Compound, Space group, Case, Method, Remark, Result, experiment
WC-type MoC, -, under uniaxial strain of +2% in the [11̄00] direction, SCAN, -, volume 10.4 Å³ per atom, -
BaEu₂F₈, C2/m, -, DFT (r2SCAN), -, mean Bader basin volume (Ba) 23.2 Å³; mean Bader basin volume (Eu) 14.1 Å³; mean Bader basin volume (F) 13.8 Å³, -
GeS0.896Se0.104, Pnma, random alloy, hybrid DFT (HSE06), -, theoretical band gap with spin-orbit coupling 1.64 eV; theoretical least direct gap 1.66 eV; theoretical gap bowing 0.09 eV, -
CuGaSeS, I2₁2₁2₁, -, hybrid DFT (HSE06), -, theoretical least direct gap 1.74 eV; theoretical band gap with spin-orbit coupling 1.72 eV, "CuGaSeS (I-42d): optical gap = 1.92 eV (absorption), optical gap = 1.92 eV (temperature not clearly stated, probably 77 K, absorption)"
Ba₂Cd, I4/mmm, -, r2SCAN+rVV10, -, layer strain when freed -1.8 %; layer spacing in the crystal 7.64 Å; shortest contact between layers 4.74 Å, -
CsKHgS2, Cmme, -, r2SCAN+rVV10, -, "electrons per atom (filled shells, S 3p) 5.1; band centre from the valence band top (filled shells, S 3p) -0.97 eV", -
Nb3Cu4Si4, Immm, -, DFT (r2SCAN), -, energy of formation -0.36 eV per atom, -
MnFe₂Pt, I4/mmm, -, DFT (r2SCAN), -, unscreened plasma energy of free electrons 4.42 eV; least unscreened plasma energy over polarisations 4.06 eV; lowest plasmon 11.18 eV; sunlight absorbed by an opaque piece 42 %; daylight through a 10 nm film 17 %; width of hyperbolic range 0.00 eV, -
(100) C₅H₃ClCuNS surface, P2₁/c, "Cl termination above H, from the bulk band edges", r2SCAN+rVV10, -, surface electron affinity 2.51 eV, -
NbN(100) (Fm3̄m)/BaTiO₃(112̄0) (R3m) junction, -, -, r2SCAN+rVV10, this method failed a lab check: work of separation, work of separation 1.50 J/m², -
Cr₂ReO₆, P4₂/mnm, -, r2SCAN+U, -, mean Bader charge (Cr) 1.93 e; mean Bader charge (Re) 2.87 e; mean Bader charge (O) -1.12 e, -
Sc3Au4Al7, C2/m, -, DFT (r2SCAN), -, elastic constant (C44) 72.5 GPa; elastic constant (C55) 44.5 GPa; elastic constant (C66) 53.2 GPa; elastic constant (C15) -1.7 GPa; elastic constant (C25) -6.4 GPa; elastic constant (C35) -2.3 GPa, -